DFT results

Within r²SCAN+U, monoclinic VP2O7 (C2/c, no. 15) (remark: the crystal is unstable) is found to have an energy given off in reacting with ice of 0.26 eV per molecule.